DFT-HSE06 predicts that a NbP2S8(001) slab [P-4n2] (terminated by 2 S over P, from the bulk band edges) has a surface electron affinity of 3.6 eV.
DFT-HSE06 predicts that a RbBaPS4(011) slab [Pnma] (terminated by Rb over S, from the bulk band edges) has a surface electron affinity of 1.8 eV.
DFT-r2SCAN predicts that the (100) surface of Hg2Zn3Te5 [I-4m2] (8.8 Å film) has a surface electron affinity of 3.9 eV.
DFT-HSE06 predicts that a CdIn2GeAs4(101) slab [I-42m] (terminated by a half layer of Cd over As, from the bulk band edges) has a surface electron affinity of 4.5 eV.
DFT-HSE06 predicts that a Sr2RhSbO6(001) slab [P2_1/c] (terminated by Sr2O2 over 2 O, from the bulk band edges) has a surface electron affinity of 1.8 eV.
DFT-PBEsol gives the (010) surface of Ga3NP2 [Imm2] (5.5 Å film) a surface electron affinity of 5.0 eV.
r²SCAN+U gives the (001) surface of NiTi2O5 [Cmcm] (ending in NiO over O, from the bulk band edges) a surface electron affinity of 2.9 eV.
DFT-HSE06 gives a SrAg2GeF8(001) slab [P2/m] (terminated by a half layer of Ag over F, from the bulk band edges) a surface electron affinity of 2.5 eV.